We ran BEEF-vdW on tetragonal silver indium ditelluride (AgInTe2) (I-42d) and found that its unit cell volume (Z = 4) is 578.9 Å³ and its volume per atom is 36.18 Å³.